Calculated properties

DFT (PBEsol) gives luzonite-type Ga3InP4 (P-43m, cubic) a longitudinal speed of sound in a polycrystal of 5.685 km/s, a transverse speed of sound in a polycrystal of 3.249 km/s and an elastic Debye temperature of 387.6 K.

DFT (PBE) gives YCaCsCl6 (F-43m, cubic) a density of 2.51 g/cm³, an energy above competing phases of 28 meV/atom and a cohesive energy of 4.04 eV/atom.

HSE06, on r2SCAN's cells predicts that TlRa2TaO6 (Fm-3m) has a HSE06 gap's slope with pressure of 72.6 meV per GPa.

DFT (r2SCAN) predicts that SnPb2Li (Fm-3m, cubic) has a lowest optical phonon at the zone centre (negative if imaginary) of 47.35 cm⁻¹.

DFT (PBE) gives TaSe2 (Pnnm, orthorhombic) a density of 8.73 g/cm³, an energy above competing phases of 195 meV/atom, a cohesive energy of 5.08 eV/atom and a states at Fermi level of 0.33 per eV per atom. Experimentally, TaSe2 (α) has a density of 8.6 g/cm³.

DFT (r2SCAN) predicts that Be2Mn (P63/mmc, hexagonal) (spin polarization neglected) has a volume of 8.2 Å³/atom.

DFT (r2SCAN) gives TaLaBa2As5 (P21/m, monoclinic) a volume of 26.5 Å³/atom.

DFT (r2SCAN) gives Co6ScGe6 (P6/mmm, hexagonal) a density of 8.32 g/cm³, an energy above competing phases of 33 meV/atom, a cohesive energy of 4.49 eV/atom and a states at Fermi level of 0.39 per eV per atom.

DFT (r2SCAN) gives LiCo3C (Pm-3m) a largest atomic moment of 1.55 μB, a magnetisation of 1.00 T, a size of the spin polarisation at Fermi level of 32 % and a lead of parallel spins over the best other order of 7 meV per magnetic atom.

DFT (PBE) predicts that Si2As2O (Cmc21) has a transverse speed of sound in a polycrystal of 2.869 km/s and an elastic Debye temperature of 340.3 K.

r2SCAN+rVV10 gives Zr2N2ICl (Pmm2, orthorhombic) a mean electron mass of 0.51 m_e.

HSE06@PBE gives a sheet of HfPtS4 a theoretical smallest direct gap of 2.100 eV.

DFT (r2SCAN) predicts that Be3Cu (I4/mmm, tetragonal) has a density of 4.29 g/cm³, an energy above competing phases of 58 meV/atom and a states at Fermi level of 0.16 per eV per atom.

DFT (r2SCAN) gives WZnLi4N4 (Pmmn, orthorhombic) (temperature: 300) a lattice thermal conductivity in its best direction at 300 K by the Boltzmann equation in r2SCAN of 11.59 W/(m K), a mean lattice thermal conductivity with one isotope of each element at 300 K by the Boltzmann equation in r2SCAN of 10.10 W/(m K), a share of the heat-carrying phonons' scattering that is by four-phonon collisions at 300 K by the Boltzmann equation in r2SCAN of 4 %, a free path beyond which half of the heat is carried at 300 K by the Boltzmann equation in r2SCAN of 64.8 nm, a lattice thermal conductivity along a at 300 K by the Boltzmann equation in r2SCAN of 11.59 W/(m K) and a lattice thermal conductivity along b at 300 K by the Boltzmann equation in r2SCAN of 10.80 W/(m K).

DFT (PBEsol) gives MgZnSe2 (R3m) a bulk modulus of 55 GPa.

DFT (PBEsol) predicts that Ti3HfN4 (Pm-3m, cubic) has a density of states within about 0.4 eV of the Fermi level of 0.406 states/eV per atom, a shear modulus (Hill average) of 190.3 GPa, a Young's modulus (Hill average) of 469.4 GPa, a highest zone-centre vibration of the computed cell of 635.1 cm⁻¹, an energy of mixing from TiN and HfN in the Fm-3m structure of 30.59 meV/atom and a Poisson's ratio (Hill average) of 0.234.